As2O6Sr (P-31m, no. 162) by r2SCAN meta-GGA → isochoric heat capacity (50 K) 20.7 J/(mol K), isochoric heat capacity (100 K) 55.8 J/(mol K), isochoric heat capacity (200 K) 117.0 J/(mol K), isochoric heat capacity (298 K) 156.6 J/(mol K), isochoric heat capacity (600 K) 202.5 J/(mol K), isochoric heat capacity (1000 K) 216.0 J/(mol K)
Ba6HfO8 (Fm-3m) by r2SCAN meta-GGA → isochoric heat capacity (50 K) 106 J/(mol K), isochoric heat capacity (100 K) 204 J/(mol K), isochoric heat capacity (200 K) 302 J/(mol K), isochoric heat capacity (298 K) 336 J/(mol K), isochoric heat capacity (600 K) 363 J/(mol K), isochoric heat capacity (1000 K) 370 J/(mol K)
Cr3NTa3 (Fd-3m, no. 227) by r2SCAN meta-GGA → isochoric heat capacity (50 K) 30.8 J/(mol K), isochoric heat capacity (100 K) 84.7 J/(mol K), isochoric heat capacity (200 K) 133.7 J/(mol K), isochoric heat capacity (298 K) 151.9 J/(mol K), isochoric heat capacity (600 K) 168.0 J/(mol K), isochoric heat capacity (1000 K) 172.2 J/(mol K)
Bi2O5P (C2/c, no. 15) by r2SCAN meta-GGA → isochoric heat capacity (50 K) 47.2 J/(mol K), isochoric heat capacity (100 K) 83.2 J/(mol K), isochoric heat capacity (200 K) 123.2 J/(mol K), isochoric heat capacity (298 K) 147.2 J/(mol K), isochoric heat capacity (600 K) 180.0 J/(mol K), isochoric heat capacity (1000 K) 191.2 J/(mol K)
C13H14Cl2CoN2 (Imm2) by r2SCAN+rVV10 → isochoric heat capacity (50 K) 74 J/(mol K), isochoric heat capacity (100 K) 128 J/(mol K), isochoric heat capacity (200 K) 218 J/(mol K), isochoric heat capacity (298 K) 298 J/(mol K), isochoric heat capacity (600 K) 493 J/(mol K), isochoric heat capacity (1000 K) 618 J/(mol K)
Ni2O8P2Sr (P-1, no. 2) by r2SCAN+U → isochoric heat capacity (50 K) 32 J/(mol K), isochoric heat capacity (100 K) 94 J/(mol K), isochoric heat capacity (200 K) 173 J/(mol K), isochoric heat capacity (298 K) 220 J/(mol K), isochoric heat capacity (600 K) 285 J/(mol K), isochoric heat capacity (1000 K) 308 J/(mol K)
CoV3 (Pm-3n, no. 223) by r2SCAN meta-GGA → isochoric heat capacity (50 K) 9.2 J/(mol K), isochoric heat capacity (100 K) 43.6 J/(mol K), isochoric heat capacity (200 K) 78.8 J/(mol K), isochoric heat capacity (298 K) 89.2 J/(mol K), isochoric heat capacity (600 K) 97.2 J/(mol K), isochoric heat capacity (1000 K) 98.8 J/(mol K)
AlCdGd3S7 (P6_3, no. 173) by r2SCAN meta-GGA → isochoric heat capacity (50 K) 80 J/(mol K), isochoric heat capacity (100 K) 169 J/(mol K), isochoric heat capacity (200 K) 247 J/(mol K), isochoric heat capacity (298 K) 274 J/(mol K), isochoric heat capacity (600 K) 293 J/(mol K), isochoric heat capacity (1000 K) 296 J/(mol K)
24R-CSi by r2SCAN meta-GGA → isochoric heat capacity (50 K) 0.4 J/(mol K), isochoric heat capacity (100 K) 4.2 J/(mol K), isochoric heat capacity (200 K) 16.0 J/(mol K), isochoric heat capacity (298 K) 26.4 J/(mol K), isochoric heat capacity (600 K) 41.4 J/(mol K), isochoric heat capacity (1000 K) 46.6 J/(mol K) [observed: CSi (phase not stated): heat capacity = 27 J/(mol K) (293 K, high purity)]
orthorhombic BMn2 by r2SCAN meta-GGA → isochoric heat capacity (50 K) 3.3 J/(mol K), isochoric heat capacity (100 K) 20.1 J/(mol K), isochoric heat capacity (200 K) 46.2 J/(mol K), isochoric heat capacity (298 K) 58.5 J/(mol K), isochoric heat capacity (600 K) 69.9 J/(mol K), isochoric heat capacity (1000 K) 72.9 J/(mol K)
chromatite (CaCrO4) by r2SCAN meta-GGA → isochoric heat capacity (50 K) 19.2 J/(mol K), isochoric heat capacity (100 K) 51.6 J/(mol K), isochoric heat capacity (200 K) 89.4 J/(mol K), isochoric heat capacity (298 K) 109.2 J/(mol K), isochoric heat capacity (600 K) 134.4 J/(mol K), isochoric heat capacity (1000 K) 143.4 J/(mol K)
Ru3Sn7 (Im-3m) by r2SCAN meta-GGA → isochoric heat capacity (50 K) 92 J/(mol K), isochoric heat capacity (100 K) 181 J/(mol K), isochoric heat capacity (200 K) 228 J/(mol K), isochoric heat capacity (298 K) 240 J/(mol K), isochoric heat capacity (600 K) 247 J/(mol K), isochoric heat capacity (1000 K) 249 J/(mol K)
Al2O5Ti (Cmc2_1, no. 36) by r2SCAN meta-GGA → isochoric heat capacity (50 K) 8.8 J/(mol K), isochoric heat capacity (100 K) 36.8 J/(mol K), isochoric heat capacity (200 K) 96.8 J/(mol K), isochoric heat capacity (298 K) 135.2 J/(mol K), isochoric heat capacity (600 K) 178.4 J/(mol K), isochoric heat capacity (1000 K) 191.2 J/(mol K) [observed: Al2O5Ti (Cmcm): heat capacity = 136.4 J/(mol K) (298 K)]
BaCo4O12Sr3 (P1, no. 1) by r2SCAN+U → isochoric heat capacity (50 K) 74 J/(mol K), isochoric heat capacity (100 K) 166 J/(mol K), isochoric heat capacity (200 K) 306 J/(mol K), isochoric heat capacity (298 K) 384 J/(mol K), isochoric heat capacity (600 K) 464 J/(mol K), isochoric heat capacity (1000 K) 486 J/(mol K)
CsFeO8S2 (P-3, no. 147) by r2SCAN+U → isochoric heat capacity (50 K) 49 J/(mol K), isochoric heat capacity (100 K) 100 J/(mol K), isochoric heat capacity (200 K) 160 J/(mol K), isochoric heat capacity (298 K) 199 J/(mol K), isochoric heat capacity (600 K) 258 J/(mol K), isochoric heat capacity (1000 K) 282 J/(mol K)
Zr3AlC2 MAX phase (P63/mmc) by r2SCAN meta-GGA → isochoric heat capacity (50 K) 18.6 J/(mol K), isochoric heat capacity (100 K) 55.8 J/(mol K), isochoric heat capacity (200 K) 99.6 J/(mol K), isochoric heat capacity (298 K) 120.6 J/(mol K), isochoric heat capacity (600 K) 141.0 J/(mol K), isochoric heat capacity (1000 K) 146.4 J/(mol K)
Cd3MgO4 (Cmmm, no. 65) by r2SCAN meta-GGA → isochoric heat capacity (50 K) 33.6 J/(mol K), isochoric heat capacity (100 K) 87.2 J/(mol K), isochoric heat capacity (200 K) 148.8 J/(mol K), isochoric heat capacity (298 K) 172.8 J/(mol K), isochoric heat capacity (600 K) 192.0 J/(mol K), isochoric heat capacity (1000 K) 196.8 J/(mol K)
AgCuHgGeSe4 (I-4) by r2SCAN+rVV10 → isochoric heat capacity (50 K) 86.4 J/(mol K), isochoric heat capacity (100 K) 144.8 J/(mol K), isochoric heat capacity (200 K) 181.6 J/(mol K), isochoric heat capacity (298 K) 191.2 J/(mol K), isochoric heat capacity (600 K) 197.6 J/(mol K), isochoric heat capacity (1000 K) 198.4 J/(mol K)
K2Na(CO3)(HCO3)·2H2O (Pnma, no. 62) by r2SCAN+rVV10 → isochoric heat capacity (50 K) 68 J/(mol K), isochoric heat capacity (100 K) 146 J/(mol K), isochoric heat capacity (200 K) 212 J/(mol K), isochoric heat capacity (298 K) 254 J/(mol K), isochoric heat capacity (600 K) 335 J/(mol K), isochoric heat capacity (1000 K) 383 J/(mol K)
S3SeZr2 (C2/m, no. 12) by r2SCAN+rVV10 → isochoric heat capacity (50 K) 34.2 J/(mol K), isochoric heat capacity (100 K) 80.4 J/(mol K), isochoric heat capacity (200 K) 123.6 J/(mol K), isochoric heat capacity (298 K) 136.8 J/(mol K), isochoric heat capacity (600 K) 146.4 J/(mol K), isochoric heat capacity (1000 K) 148.2 J/(mol K)
PbAl(OH)2F3 (P-1) by r2SCAN+rVV10 → isochoric heat capacity (50 K) 30.6 J/(mol K), isochoric heat capacity (100 K) 64.8 J/(mol K), isochoric heat capacity (200 K) 117.0 J/(mol K), isochoric heat capacity (298 K) 148.5 J/(mol K), isochoric heat capacity (600 K) 187.2 J/(mol K), isochoric heat capacity (1000 K) 202.5 J/(mol K)
Ag3Cl2F6Sn (C2/m, no. 12) by r2SCAN meta-GGA → isochoric heat capacity (50 K) 103 J/(mol K), isochoric heat capacity (100 K) 178 J/(mol K), isochoric heat capacity (200 K) 244 J/(mol K), isochoric heat capacity (298 K) 269 J/(mol K), isochoric heat capacity (600 K) 290 J/(mol K), isochoric heat capacity (1000 K) 296 J/(mol K)
Ca2CuO2Cl2 (I4/mmm) by r2SCAN meta-GGA → isochoric heat capacity (50 K) 32.2 J/(mol K), isochoric heat capacity (100 K) 88.2 J/(mol K), isochoric heat capacity (200 K) 136.5 J/(mol K), isochoric heat capacity (298 K) 154.0 J/(mol K), isochoric heat capacity (600 K) 168.7 J/(mol K), isochoric heat capacity (1000 K) 172.2 J/(mol K)
SmNiGa2 (Cmmm) by r2SCAN meta-GGA → isochoric heat capacity (50 K) 34.8 J/(mol K), isochoric heat capacity (100 K) 68.8 J/(mol K), isochoric heat capacity (200 K) 89.6 J/(mol K), isochoric heat capacity (298 K) 94.8 J/(mol K), isochoric heat capacity (600 K) 98.4 J/(mol K), isochoric heat capacity (1000 K) 99.2 J/(mol K)